| Compound | Space group | System | Method | Remark | Result |
|---|---|---|---|---|---|
| Y2GaSi | P21/m | - | DFT-r2SCAN | - | Y 4d PDOS per atom integrated over occupied states 2.0; band center ε_4d − EF of occupied Y states -1.82 eV; Ga 4s PDOS per atom integrated over occupied states 1.1; band center ε_4s − EF of occupied Ga states -6.48 eV; Ga 4p PDOS per atom integrated over occupied states 2.4; band center ε_4p − EF of occupied Ga states -2.26 eV |
| K2O2Cl2 | P-3m1 | - | r2SCAN+rVV10 | - | O atomic magnetic moment μ(O) 0.57 Bohr magnetons |
| Rh2YB2 | I4/mmm | - | DFT-r2SCAN | metallic, and in good metals electrons carry most of the heat | ratio of bulk to shear moduli (K/G) 1.30; longitudinal sound velocity vL 5.83 km s⁻¹; sound velocity vT (shear mode) 3.59 km s⁻¹; average elastic wave velocity vm 3.96 km s⁻¹; Debye temperature 493 K; κL,min 1.3 W/m-K |
| Zn2SiS4 | I-42m | at 300 K | DFT-r2SCAN | - | lattice thermal conductivity (κl) along [100] 12 W/m-K; lattice thermal conductivity along the b axis 12 W/m-K; lattice thermal conductivity along the c axis 16 W/m-K |
| ZnRuY | Imma | - | DFT-r2SCAN | - | partial DOS of Y 4d states at EF per eV and Y atom 0.69; partial DOS of Ru 4d states at EF per eV and Ru atom 0.69; partial DOS of Zn 3d states at EF per eV and Zn atom 0.018 |
| Sn4Pd4La3 | Immm | - | DFT-r2SCAN | - | first-neighbor distance r(Pd–Sn) 2.74 Å; first-neighbor distance r(La–Pd) 3.17 Å |
| CaC4O4 | I4_1/amd | - | DFT-r2SCAN | - | electronic part of the relative permittivity (εel) 2.80; phonon contribution to the static permittivity 4.25; index of refraction (n) 1.67; birefringence magnitude 0.355; reflectance in the transparent region below the gap 0.063; electronic polarizability 10.9 Å³ per formula unit |
| CdTl2Te2 | Ibam | - | DFT-HSE06 | - | calculated Eg (direct) 1.55 eV |
| Sr2YTaO6 | P21/c | (10-1) surface | DFT-r2SCAN | - | E_surf 1.26 J/m² |
| Bi2ZnCuY2O2 | P-4m2 | - | BEEF-vdW | - | near-Fermi-level density of states (DOS, window half-width ≈ 0.2 eV) 0.154 states/eV per atom |
| ZnCdMgO3 | P6_3mc | point defect Va(O)^0 (next to 1 Mg and 3 Zn), 48-atom cell, from the pure elements | DFT-HSE06 | - | E_form 4.68 eV |
| (100) Ga2BN3 surface | Imm2 | 8.8 Å film | DFT-HSE06 | - | calculated lowest direct band-gap energy E_dir 3.445 eV |
| RuPSe | P2_1/c | hole carriers | HSE06 with spin–orbit coupling | - | maximum PF/τ at 600 K with a Seebeck coefficient of at least 100 μV/K in magnitude 13 ×10¹⁰ W/(m K² s) |
| VSb4O12 | P1 | - | r2SCAN+U | - | elastic constant C45 0.3 GPa; elastic constant C46 1.7 GPa; elastic constant C56 2.0 GPa |
| n = 2 Ruddlesden–Popper Ti2Sr3O7 | - | +1.6% biaxial strain in the (001) plane | DFT (LDA) | - | calculated lowest direct band-gap energy E_dir 2.022 eV |
| GaSrB2S6 | R-3 | - | DFT-r2SCAN | - | near-Fermi-level density of states (DOS, window half-width ≈ 0.4 eV) 0.638 states/eV per atom; max. Γ phonon freq. (computed cell) 810.1 cm⁻¹ |
| CaBaSb | P4/nmm | - | DFT-r2SCAN | - | near-Fermi-level density of states (DOS, window half-width ≈ 0.2 eV) 1.536 states/eV per atom |
| InHg2AgSe4 | I-42m | - | DFT-HSE06 | - | calculated Eg (direct) 0.36 eV |
| HoPrRb2O4 | P2/m | - | DFT-HSE06 | 4f levels left out | calculated Eg (direct) 4.70 eV |
| ScSeS | P-1 | - | derived from AMSET without the carriers' screening of phonons (r2SCAN's bands fitted to HSE06's, with spin-orbit coupling), and from the phonons' Boltzmann equation (r2SCAN) | - | dimensionless figure of merit at 600 K, optimized over hole concentration, with the phonon thermal conductivity scaled from 300 K 0.45 |
| U3Cs4Si4O17 | Cm | - | r2SCAN+U | - | total spin magnetic moment with spin-orbit coupling 3.75 μB per formula unit |
| Mo2ZnMgN4 | P-3m1 | - | PET-OMat-S (machine-learned potential) | - | Voigt–Reuss–Hill shear modulus 119.1 GPa; Hill-averaged Young's modulus 307.6 GPa; elastic stiffness c11 491.8 GPa; elastic stiffness c12 158.6 GPa; elastic stiffness c13 87.09 GPa; elastic stiffness c33 567.5 GPa |
| ScIr4CuGa2 | P4/mmm | - | DFT-r2SCAN | - | modulus of the copper nuclear quadrupole coupling e²Qq/h 4.29 MHz; Cu NQR frequency ν_NQR (highest line) 2.14 MHz |
| Mn4O7F | Cc | - | r2SCAN+U | - | width of the fully spin-polarized energy window below the VBM 0.74 eV; absolute difference between majority- and minority-spin CBM energies 0.42 eV |